With EAM (force field), we obtain for L10 CoNi a cell volume of 23.96 Å³ and a number of formula units Z of 1. With GGA-PBEsol, we obtain for Cd2Zn2STe2Se [#6] a cell volume of 216.5 Å³ and a number of atoms in the cell of 8. With PET-OMAD-S (machine-learned potential), we obtain for Y2C [P63/mmc] a cell volume (6 atoms) of 135.6 Å³. Calculations on ordered Zr0.5Ti0.5Si [#31] with GGA-PBE yield a cell volume (8 atoms) of 130.7 Å³ and a volume per atom of 16.34 Å³. With r²SCAN, we obtain for Fe2GeS4 [#121] a cell volume of 319.1 Å³ and a number of formula units Z of 2. With SCAN, we obtain for Rb2InBiBr6 [R3] a cell volume (hexagonal axes) of 1189 Å³ and a number of atoms in the cell of 30. With r²SCAN+rVV10, we obtain for TlVCl2F [#63] a cell volume of 431.6 Å³, a number of atoms in the cell of 20 and a volume per atom of 21.58 Å³. With r²SCAN, we obtain for SrRu3O9 [#191] a cell volume of 171.5 Å³ and a number of formula units Z of 1. Calculations on BaPbNb2O6 [#123] with MACE-MPA-0 (machine-learned potential) yield a cell volume (10 atoms) of 141.6 Å³. Calculations on MoSb2Se [#14] with r²SCAN yield a cell volume (Z = 8) of 812.5 Å³ and a volume per atom of 25.39 Å³. Calculations on TaAl3 [Pm-3m] with rev-vdW-DF2 yield a cell volume of 63.39 Å³ and a number of atoms in the cell of 4. Calculations on AgNS2 [#44] with optB88-vdW yield a cell volume of 147.8 Å³ and a number of formula units Z of 2. Calculations on NaScTe2 [R-3m] with MACE-MPA-0 (machine-learned potential) yield a cell volume (hexagonal axes) of 353.0 Å³ and a number of formula units Z of 3. With BEEF-vdW, we obtain for cubic double perovskite Ba2ZnWO6 a cell volume (40 atoms) of 557.2 Å³. With r²SCAN+rVV10, we obtain for C14H38N4NiO10 [#2] a cell volume of 519.9 Å³, a number of atoms in the cell of 67 and a volume per atom of 7.760 Å³. Calculations on ordered Hg0.2Cd0.8S [#160] with optB86b-vdW yield a cell volume (hexagonal axes, 30 atoms) of 763.8 Å³. With r²SCAN0, we obtain for Si2O3(SO4) [#5] a cell volume of 284.8 Å³ and a number of formula units Z of 2. With r²SCAN+rVV10, we obtain for Tl2SnO3 [#62] a cell volume (24 atoms) of 407.8 Å³. With HSE, we obtain for Be2B2O5 [#5] a cell volume of 246.2 Å³ and a number of formula units Z of 4. Calculations on Ti5CrCo6 [Cmmm] with r²SCAN yield a cell volume (Z = 2) of 313.7 Å³. With r²SCAN, we obtain for Rh3Sb2S2 [#199] a cell volume (Z = 4) of 524.7 Å³. With SevenNet-0 (machine-learned potential), we obtain for Pb2SnTiS6 [Pmm2] a cell volume (Z = 1) of 260.7 Å³ and a volume per atom of 26.07 Å³. With r²SCAN+U, we obtain for natrochalcite-type NaNi2Mo2O10H3 a cell volume (Z = 2) of 396.0 Å³. Calculations on MgCdZn2Te4 [#160] with GGA-PBEsol yield a cell volume (hexagonal axes) of 739.0 Å³, a number of formula units Z of 3 and a volume per atom of 30.79 Å³.